First-principles data

According to r2SCAN, the neutral V$_{\mathrm{O}}$ defect in Nb$_{38}$WO$_{40}$ in P4, tetragonal (O-rich regime) has a formation energy of 0.48 eV.
According to PBEsol, dicobalt carbide in Pnnm, orthorhombic ((001) biaxial strain, ε = -2.25%) has a lowest optical phonon at the zone centre (negative if imaginary) of 168.7 cm⁻¹.